formula & symmetry & case & method & remark & result & experiment \\
\hline
trigonal Mg2Al2S5 & P-3m1 & Tm_Mg center, Δμ at the growth limit of lowest defect ΔHf & r²SCAN+rVV10 with HSE06 band edges & - & E_f(q = +1, EF = E_VBM) -2.06 eV & - \\
tetragonal FePdGa2 & P4/mmm & - & DFT (r2SCAN) & - & elastic tensor component C11 197 GPa; elastic tensor component C12 106 GPa; elastic tensor component C13 111 GPa; elastic tensor component C33 198 GPa; elastic tensor component C44 73.1 GPa; elastic tensor component C66 84.5 GPa & - \\
tetragonal RhPt2Al3 & P4/mmm & - & DFT (r2SCAN) & - & abs. cross section per particle volume (small sphere in water, 400–700 nm) 22 μm²/μm³; abs. cross section per particle volume (small sphere in water, 700–1350 nm) 6.7 μm²/μm³ & - \\
BaNiAtO6 & C2 & at 300 K & r²SCAN+U & - & κL 4.3 W/m-K; phonon thermal conductivity of the isotopically pure crystal 4.3 W/m-K; lattice thermal conductivity at a grain size of 100 nm 3.1 W/m-K; phonon thermal diffusivity Dph 2.1 mm²/s; CV 2.10 MJ/(m³ K); heat-capacity-weighted anharmonic phonon linewidth as a percentage of frequency 1.7 & - \\
hexagonal La3Co14Ir & P-62m & - & r²SCAN with spin-orbit coupling, self-consistent & - & self-consistent r2SCAN magnetocrystalline anisotropy constant K 3.13 MJ/m³; magnetocrystalline anisotropy energy per magnetic site in r2SCAN with self-consistent spin-orbit coupling 0.378 meV & - \\
orthorhombic magnesia (MgO) & Ibam & at T = 600 K & DFT (r2SCAN) & - & median phonon mean free path for heat conduction 32 nm; median group speed of heat-conducting phonon modes 5.1 km/s; median lifetime of heat-carrying phonons 5.7 ps & - \\
Rb2NiCo2S4 & Fmmm & - & DFT (r2SCAN) & - & energy offset ΔE to the next same-spin valence band 0.17 eV & - \\
Hf2RuPd & Fm-3m & - & DFT (r2SCAN) & - & ħω_p 5.60 eV; Fermi velocity vF (rms) 5.54 ×10⁵ m/s; ρλ 8.99 ×10⁻¹⁶ Ω m² & - \\
tetragonal CdSnAs2(110) on rhombohedral AlF3(11-20) & - & - & r²SCAN+rVV10 & - & work of separation per unit area 0.45 J/m^2; shortest interatomic distance across the interface 2.30 Å & - \\
orthorhombic Ca3Au2In9 & Immm & - & DFT (r2SCAN) & - & N(EF) including spin-orbit coupling 0.28 per eV per atom & - \\
TiN(001) on a CaCO3(10−14) substrate & - & - & r²SCAN+rVV10 with HSE06 band edges & - & n-SBH 2.36 eV & - \\
monoclinic KBr2 & C2/m & biaxially strained by +4.5% in the (100) plane, cell otherwise fixed & AM05 & - & lowest zone-center optical phonon frequency (negative if imaginary) 23.95 cm-1 & - \\
orthorhombic BiAlO3 & Pcca & at T = 600 K & DFT (r2SCAN) & - & κL 2.4 W/m-K; phonon thermal conductivity of the isotopically pure crystal 2.4 W/m-K; lattice thermal conductivity at a grain size of 100 nm 2.1 W/m-K; phonon thermal diffusivity Dph 0.84 mm²/s; CV 2.85 MJ/(m³ K); heat-capacity-weighted anharmonic phonon linewidth as a percentage of frequency 4.6 & - \\
monoclinic Sc6Sb5Se (010) & C2/m & 6.1 Å thick & hybrid DFT (HSE06) & - & D(E) averaged from about 0.2 eV below to about 0.2 eV above EF 0.429 states/eV per atom & - \\
tetragonal zinc tin diphosphide (ZnSnP2) & P-4m2 & - & HSE06 + spin-orbit coupling & - & intrinsic a-axis conductivity per unit relaxation time (σa/τ) at T = 600 K 2.7e-05 ×10¹⁸ per Ω m s; intrinsic a-axis conductivity per unit relaxation time (σa/τ) at T = 900 K 0.0034 ×10¹⁸ per Ω m s; intrinsic σ/τ along c at 600 K 2.2e-05 ×10¹⁸ per Ω m s; intrinsic σ/τ along c at 900 K 0.0028 ×10¹⁸ per Ω m s & - \\
rhombohedral trimagnesium diantimonide (Mg3Sb2) & R-3c & - & r²SCAN+rVV10 & - & E_above_hull 52 meV per atom; cohesive energy (E_coh) 2.65 eV atom⁻¹; crystallographic density Dx 3.87 g/cc; energy of formation including the spin-orbit interaction -0.440 eV atom⁻¹ & Mg3Sb2 (P-3m1): formation enthalpy = -68 kcal/mol, or -0.59 eV/atom; Mg3Sb2 (α, P-3m1): density = 4.088 g/cm³ \\
RbLuMnSe3 & Cmcm & - & r²SCAN+rVV10 & - & calculated minimum direct band gap 2.18 eV & - \\
cubic CoNi7 & Fm-3m & v_Ni[0] center (next to 12 Ni), 32 atoms/cell & DFT (PBEsol) & - & D(E) averaged from about 0.4 eV below to about 0.4 eV above EF 1.413 states/eV per atom; near-EF spin polarization -68.49 %; total magnetization of the cell 24.39 μ_B; largest on-site spin moment 1.717 μ_B & - \\
Ba2SrO3 & P-3m1 & - & hybrid DFT (HSE06) & - & calculated energy gap 3.69 eV & - \\
cubic TiRuRhGe & F-43m & with the lattice vectors of MnRuRhGe & HSE12 & - & lowest zone-center optical phonon frequency (negative if imaginary) 68.38 cm-1 & - \\
orthorhombic Dy3Cu4Si4 & Immm & - & DFT (r2SCAN) & - & L* 74; CIE 1976 a* coordinate 3; color parameter b* -1; CIE 1976 a,b chroma 3 & - \\
BaLa2Ni9 & R-3m & - & r²SCAN + spin-orbit coupling & - & magnetic polarization J (spin only) 0.10 T & - \\
monoclinic MgZn3Ag2F10 & Cm & - & DFT (r2SCAN) & doubtful & orientationally averaged effective hole mass (harmonic average) 4.193 m₀ & - \\
hexagonal Ca6PtP2 & P-62m & - & r²SCAN+rVV10 & - & ε′(633 nm) 1.4; Im(ε) at 633 nm 10 & - \\